Crystal, Symmetry, Case, Method, H_liquid − H_crystal at T = 2160 K (AIMD) [kJ/mol], Crystal-to-liquid volume change at 2160 K from ab initio molecular dynamics [%], "ρ_liq (2160 K, AIMD) [g/cm³]", "Mean atomic diffusivity D in the liquid phase (AIMD, 2160 K) [10⁻⁵ cm²/s]", AIMD DOS at E_F of the melt at 2160 K [per eV and atom], AIMD crystal volume at 2160 K [Å³ per atom]
La-Sn compound La4Sn3, I-43d, "temperature: 2160, phases: both", r2SCAN+rVV10, 190.4, 1.7, 5.83, 3.0, 0.96, 36.47